C2/c Pd5B2(100) on F-43m ZnS(110) / r2SCAN+rVV10 (remark: this method failed a lab check: work of separation) / separation work: 1.24 J/m²
P-4m2 AlInAs2(100) [zincblende (110)] on I-42d ZnSnAs2(110) / r2SCAN+rVV10 / separation work: 1.71 J/m² / d_min across the interface: 2.43 angstrom / interfacial dipole step Δ_dip: 0.00 eV
R-3m Sb(01-15) on Pnma SrCaSi(001), fit 2 / r2SCAN+rVV10 (remark: this method failed a lab check: work of separation) / separation work: 1.03 J/m²
Cu(110) [Fm3̄m] on top of NbTe₂(201̄) [C2/m], fit 2 / r2SCAN+rVV10 / separation work: 1.34 J/m² / minimum atom–atom distance between film and substrate: 2.55 angstrom / contact potential Vc: -0.500 eV
K₂SO₄(001) [Pnma] on top of K₂HgO₂(101) [I4/mmm] / r2SCAN+rVV10 / separation work: 0.557 J/m² / minimum atom–atom distance between film and substrate: 2.63 angstrom / interface dipole (ID): 0.178 eV
Fm-3m NaI(110) on R-3m KBiS2(10-14) / r2SCAN+rVV10 / separation work: 0.265 J/m² / minimum atom–atom distance between film and substrate: 2.94 angstrom / interface dipole (ID): 0.602 eV
TaS₂(0001) [P6₃/mmc] on top of TaN(112̄0) [P6̄m2] / r2SCAN+rVV10 / separation work: 2.10 J/m² / minimum atom–atom distance between film and substrate: 2.41 angstrom / contact potential Vc: 1.47 eV
P31c Si3N4(10-10) on P63mc GaN(11-20) / r2SCAN+rVV10 / separation work: 2.42 J/m² / minimum atom–atom distance between film and substrate: 1.83 angstrom / interface dipole (ID): 2.17 eV
Sn(110) [I4₁/amd] on top of Te(101̄0) [P3₁21] / r2SCAN+rVV10 (remark: this method failed a lab check: work of separation) / separation work: 0.676 J/m²
Im-3m Li(100) on P-3m1 PdTe2(0001) / r2SCAN+rVV10 / separation work: 1.88 J/m² / minimum atom–atom distance between film and substrate: 2.47 angstrom / contact potential Vc: -1.81 eV
Nb(110) coating on WO₃(001) / r2SCAN+rVV10 (remark: this method failed its lab check) / ideal work of separation (W_sep): 2.70 J/m² / work of adhesion (limited to the metal's work of cohesion): 2.70 J/m² / contact angle θ: 85 degrees
Hf(0001) [P6₃/mmc] on top of MoTe₂(001) [P2₁/m] / r2SCAN+rVV10 / separation work: 1.76 J/m² / minimum atom–atom distance between film and substrate: 2.74 angstrom / contact potential Vc: -0.0634 eV
ZrSi₂(010) [Cmcm] on top of SrMnO₃(100) [Pm3̄m] / r2SCAN+rVV10 (remark: this method failed a lab check: work of separation) / separation work: 5.55 J/m²
MgB₇(010) [Imma] on top of BaTiO₃(112̄0) [R3m] / r2SCAN+rVV10 / separation work: 2.47 J/m² / minimum atom–atom distance between film and substrate: 1.45 angstrom / interface dipole (ID): 0.06 eV
MoSi₂(001) [I4/mmm] on top of GdScO₃(001) [Pnma] / r2SCAN+rVV10 (remark: this method failed a lab check: work of separation) / separation work: 2.30 J/m²
KZnF₃(100) [Pm3̄m] on top of Si(110) [Fd3̄m], fit 2 / r2SCAN+rVV10 / separation work: 1.11 J/m² / minimum atom–atom distance between film and substrate: 1.64 angstrom / interface dipole (ID): 0.170 eV